Simulation summary

With r²SCAN, we obtain for the Si_Ga defect (site 1 of 3) in Sr-Pt-Pd-Ga compound Sr2PtPd3Ga4 [P-4m2, No. 115] (1-in-16 replacement) a substitution energy of 0.13 eV.
Calculations on the Ca_La defect in LaSbP2 [Cm, No. 8] (1-in-9 replacement) with PET-OMat-S+D3(BJ) (machine-learned potential) yield a substitution energy of 1.25 eV.
Calculations on the C_N defect (site 1 of 4) in scandium aluminum nitride Sc7AlN8 [Pmmm, No. 47] (1-in-16 replacement) with GGA-PBEsol yield a substitution energy of 4.01 eV.
With r²SCAN+D3(BJ), we obtain for the Cl_Se defect (site 5 of 7) in W3MoSe7Te [Pm, No. 6] (1-in-28 replacement) a substitution energy of 1.10 eV.
With r²SCAN, we obtain for Ag substituting for Zn (next to 1 W, 5 Zn and 8 Zr) in Zr4WZn3 [P4/mmm] (1 in 12) a substitution energy of 0.72 eV.
Calculations on the Ag_Zn defect (site 7 of 7) in HgZn7S7Te [Pm, No. 6] (1-in-14 replacement) with HSE06 (remark: doubtful: it includes the strain energy of another functional's geometry) yield a substitution energy of 1.84 eV.
Calculations on the Al_In defect in CuAu-ordered CuInS2 [P-4m2, No. 115] (1-in-8 replacement) with GGA-PBEsol yield a substitution energy of -1.20 eV.
Calculations on Zn substituting for Hg (site 2 of 2) in CdHg3Te4 [P-4m2] (1 in 12) with LDA (remark: doubtful: it includes the strain energy of another functional's geometry) yield a substitution energy of -0.22 eV.
Calculations on the As_Ge defect (site 3 of 5) in Sn6Ge5Si5 [P3m1, No. 156] (1-in-15 replacement) with r²SCAN+D3(BJ)-ATM yield a substitution energy of 0.24 eV.
With MACE-MPA-0 (machine-learned potential), we obtain for the Sb_Te defect (site 3 of 4) in CdHg5S2Te4 [P3m1, No. 156] (1-in-12 replacement) a substitution energy of 0.91 eV.
Calculations on the Ir_Mg defect in wurtz-stannite MgCu2SiS4 (1-in-4 replacement) with optB86b-vdW (remark: doubtful: it includes the strain energy of another functional's geometry) yield a substitution energy of 4.70 eV.
Calculations on the Te_Se defect in palladium indium selenide Pd5InSe [P4/mmm, No. 123] (1-in-4 replacement) with r²SCAN-L (remark: doubtful: it includes the strain energy of another functional's geometry) yield a substitution energy of -0.19 eV.
With r²SCAN, we obtain for La substituting for Ti in rock-salt TiN [Fm-3m] (1 in 27) (remark: doubtful) a substitution energy of 4.60 eV.
Calculations on the Pt_Pd defect (site 2 of 4) in Pd-Au-Zn compound Pd9Au2Zn [P4/mmm, No. 123] (1-in-36 replacement) with r²SCAN yield a substitution energy of 0.11 eV.
With r²SCAN+D3(BJ)-ATM, we obtain for Cd substituting for Sc (site 1 of 4) in Sc4HfTiO10 [Cm] (1 in 12) a substitution energy of 8.88 eV.
With PET-OMat-S (machine-learned potential), we obtain for the Zn_Al defect (next to 10 Al) in La-Mn-Al compound LaMnAl11 [P-1, No. 2] (1-in-22 replacement) a substitution energy of -0.05 eV.
Calculations on the Ga_Zn defect in cadmium zinc oxide Cd4ZnO5 [R3m, No. 160] (1-in-4 replacement) with MACE-MPA-0 (machine-learned potential) yield a substitution energy of -1.19 eV.
With r²SCAN, we obtain for the Al_Zn defect (site 1 of 2) in Mg-Ti-Rh-Zn compound MgTiRh4Zn2 [P4/mmm, No. 123] (1-in-8 replacement) a substitution energy of -1.75 eV.
With r²SCAN, we obtain for the As_Ge defect in BaPdSiGe2 [I4mm, No. 107] (1-in-10 replacement) (remark: doubtful) a substitution energy of -0.31 eV.
Calculations on Al substituting for Ga (site 4 of 6) in Ga6Te3SeS2 [Cm] (1 in 18) with HSE06+D3(BJ) yield a substitution energy of -0.02 eV.
Calculations on Ge substituting for Bi in a sheet of CuZnBi (1 in 8) with r²SCAN yield a substitution energy of 0.66 eV.
Calculations on the P_S defect (site 2 of 2) in magnesium cadmium sulfide MgCd2S3 [Immm, No. 71] (1-in-15 replacement) with r²SCAN yield a substitution energy of 2.84 eV.
With r²SCAN, we obtain for the In_Ga defect (site 2 of 3) in Zr-Ru-Ga compound Zr2RuGa8 [P4/mmm, No. 123] (1-in-32 replacement) a substitution energy of 0.37 eV.
With SevenNet-l3i5 (machine-learned potential), we obtain for N substituting for O in SrZnO2 [R-3m] (1 in 14) a substitution energy of 4.70 eV.